Computed values

compound  symmetry  method  result  observed
antifluorite dimagnesium stannide  Fm-3m  r2SCAN  ρ_calc 3.60 g/cm3; formation energy with respect to competing phases -65 meV per atom; cohesive energy (E_coh) 2.49 eV atom⁻¹  density 3.6 g/cm³ (300 K)
Cs2 F6 K1 Mn1  I4/mmm  r2SCAN+U  ρ_calc 4.26 g/cm3; formation energy with respect to competing phases -27 meV per atom  density 4.25 g/cm³ (powder, X-ray diffraction)